Calculated properties

With r²SCAN, we obtain for LaCrTeO6 (P-31c, No. 163) a phonon mean free path at 50% cumulative lattice thermal conductivity at 300 K (BTE, r2SCAN) of 24.5 nm and a r2SCAN BTE 4ph share of heat-carrying phonon scattering at T = 300 K of 4.5 %. Calculations on Ba2GeSe (Cmcm, No. 63) with r2SCAN+rVV10 yield a phonon mean free path at 50% cumulative lattice thermal conductivity at 300 K (BTE, r2SCAN) of 27.6 nm, a r2SCAN BTE 4ph share of heat-carrying phonon scattering at T = 300 K of 9.1 % and an isotope effect P = κ_pure/κ_nat − 1 on the lattice thermal conductivity at 300 K in vdW-corrected r2SCAN of 1.27 %. With r²SCAN, we obtain for Gd4Te7 (P-4m2, No. 115) a phonon mean free path at 50% cumulative lattice thermal conductivity at 300 K (BTE, r2SCAN) of 10.5 nm, a r2SCAN BTE 4ph share of heat-carrying phonon scattering at T = 300 K of 8.4 % and a κL(isotopically pure)/κL(natural) − 1 (r2SCAN, 300 K) of 1.66 %.